Simulation summary

In3GaAl3P7 (R3m); PET-MAD-S 1.6 (machine-learned potential); unit cell volume (hexagonal axes, 42 atoms): 951.1 Å³
ZnGaON (P3m1); HSEsol; cell volume (Z = 1): 45.28 Å³
ScBi2AlO6 (R-3); MACE-MPA-0 (machine-learned potential); unit cell volume (hexagonal axes): 382.8 Å³; number of formula units Z: 3
CoTa3S6 (P6322); PET-OMat-S (machine-learned potential); unit cell volume: 337.8 Å³; number of formula units Z: 2; volume per atom: 16.89 Å³
LaMn (Pm-3m); r2SCAN meta-GGA; volume of the conventional unit cell: 54.98 Å³; number of formula units Z: 1
ZrRu6Si5 (Cmmm); r2SCAN meta-GGA; unit cell volume: 315.3 Å³; number of formula units Z: 2
Pd2GaSi (Fm-3m); r2SCAN meta-GGA; unit cell volume: 227.4 Å³; number of formula units Z: 4; volume per atom: 14.21 Å³
In3NPSb (Cm); PET-OMAD-S (machine-learned potential); volume of the unit cell: 292.9 Å³; number of atoms in the cell: 12
GeCl4 (P21/c); r2SCAN+D4; cell volume V: 585.4 Å³; number of atoms in the cell: 20
MgTiO3 (Pm-3m); r2SCAN+D3(BJ); unit cell volume: 54.71 Å³; number of atoms in the cell: 5
In2Si2O7 (Fd-3m); r2SCAN meta-GGA; volume of the unit cell (Z = 8): 841.7 Å³
post-perovskite CaRuO3; r2SCAN meta-GGA; unit-cell volume (Z = 4): 223.2 Å³
M'-type DyTaO4; r2SCAN meta-GGA; cell volume V (12 atoms): 146.4 Å³
K2SeBr6 (Fm-3m); PET-OMAD-S (machine-learned potential); cell volume: 1109 Å³; number of formula units Z: 4; volume per atom: 30.79 Å³
Mn2CoNiP2 (P21/m); DFT (PBEsol); unit cell volume: 130.4 Å³; number of atoms in the cell: 12
Ba3SrV4O12 (Pmmm); PBE+U; cell volume (20 atoms): 250.0 Å³
NbSbO4 (Pbcn); r2SCAN+rVV10; unit-cell volume: 329.8 Å³; number of atoms in the cell: 24; volume per atom: 13.74 Å³
Sc2HfIr2 (P-3m1); SCAN; unit cell volume (Z = 1): 96.24 Å³; volume per atom: 19.25 Å³
Ca6STeSe4 (C2/m); r2SCAN meta-GGA; volume of the unit cell (Z = 2): 642.3 Å³
MgAgInSn (P3m1); PET-MAD-S 1.6 (machine-learned potential); volume of the unit cell: 98.01 Å³; number of atoms in the cell: 4
Ta3VO10 (Cm); PET-MAD-S 1.6 (machine-learned potential); cell volume V (Z = 2): 473.8 Å³; volume per atom: 16.92 Å³
ZrMnFe3P2 (Pmn21); r2SCAN meta-GGA; unit cell volume: 178.8 Å³; number of atoms in the cell: 14
C15 ZrCo2 (Fd-3m); RPBE; unit cell volume: 338.9 Å³; number of formula units Z: 8
Ni3Cu5 (P4mm); r2SCAN meta-GGA; volume of the conventional unit cell: 88.24 Å³; number of atoms in the cell: 8; volume per atom: 11.03 Å³
TlInO2 (R-3m); DFT (PBEsol); volume of the conventional unit cell (hexagonal axes, Z = 3): 183.5 Å³; volume per atom: 15.29 Å³
Ag; DFT (PBE); cell volume: 71.32 Å³; number of atoms in the cell: 4
In2CO (R3m); DFT (PBE); unit cell volume (hexagonal axes, Z = 3): 205.5 Å³
Fr2AgBiI6 (Fm-3m); r2SCAN+rVV10; unit cell volume: 1745 Å³; number of atoms in the cell: 40; volume per atom: 43.62 Å³
Cu4OI2 (Ccce); r2SCAN+rVV10; unit cell volume (Z = 4): 580.4 Å³
Ta4Pt5 (I4/mmm); r2SCAN meta-GGA; cell volume: 293.5 Å³; number of formula units Z: 2; volume per atom: 16.30 Å³
TiMo3Sn2 (P-3m1); r2SCAN meta-GGA; conventional cell volume (6 atoms): 103.5 Å³; volume per atom: 17.25 Å³
RbScTe2 (P63/mmc); DFT (PBEsol); unit cell volume: 262.9 Å³; number of atoms in the cell: 8